Simulation summary

PBEsol run on Br2Cl4K2Te (I4/mmm, no. 139) finished: cell volume = 543.7 Å³, number of atoms in the cell = 18
HSE06 run on GeO8Ti2Zr (I-4, no. 82) finished: cell volume (Z = 2) = 238.6 Å³
r2SCAN run on AlIn4N4Sb (R3m, no. 160) finished: cell volume (hexagonal axes) = 532.8 Å³, number of formula units Z = 3
PBE run on Co9Fe3P7Tb2 (P-6, no. 174) finished: cell volume (21 atoms) = 251.8 Å³
LDA run on Ga3TiV2 (Cmmm, no. 65) finished: cell volume (12 atoms) = 164.0 Å³, volume per atom = 13.67 Å³
SevenNet-l3i5 (machine-learned potential) run on Nb2O3S5TiV (Cm, no. 8) finished: cell volume (Z = 2) = 427.9 Å³, volume per atom = 17.83 Å³
LDA run on IrMgTiTl (F-43m, no. 216) finished: cell volume = 260.7 Å³, number of formula units Z = 4
MS-PBEl run on CHfN3Zr3 (P4/mmm, no. 123) finished: cell volume = 97.37 Å³, number of formula units Z = 1
SevenNet-l3i5 (machine-learned potential) run on As2Ga3Sb (P3m1, no. 156) finished: cell volume = 153.6 Å³, number of atoms in the cell = 6
r2SCAN run on Cu12La7O36Sr5 (C2, no. 5) finished: cell volume = 1354 Å³, number of atoms in the cell = 120, volume per atom = 11.28 Å³
r2SCAN run on Cu2PaRbS4 (C2/m, no. 12) finished: cell volume = 388.5 Å³, number of formula units Z = 2
HSE06 run on D019 Fe3Ge (P63/mmc, no. 194) finished: cell volume (Z = 2) = 105.2 Å³
HSE12s run on Cd2Fe3Si (R-3m, no. 166) finished: cell volume (hexagonal axes, Z = 3) = 286.9 Å³
PBEsol run on CsInSeTe (Fmmm, no. 69) finished: cell volume (Z = 8) = 1134 Å³
TM run on LaPdSiSn2 (I4mm, no. 107) finished: cell volume (10 atoms) = 223.1 Å³
PBEsol run on BNi (Cmcm, no. 63) finished: cell volume (Z = 4) = 62.72 Å³